At the r2SCAN meta-GGA level, Cu2CsF7 [C2/c] shows an effective electron mass in the a direction of 16 m0 and an electron effective mass perpendicular to the ab plane of 27 m0.
At the r2SCAN+U level, NiTlCs2OF5 [I4mm] shows an in-plane (ab) electron effective mass of 0.82 m0 and a me* along c of 0.46 m0.
At the r2SCAN meta-GGA level, ScSbO4 [Cmmm] shows an effective electron mass in the a direction of 0.32 m0, a me* along c of 0.33 m0 and a b-axis electron effective mass of 0.57 m0.
At the r2SCAN+rVV10 level, NbSbF10 [P-1] shows an electron mass 2° off the a-axis of 13 m0.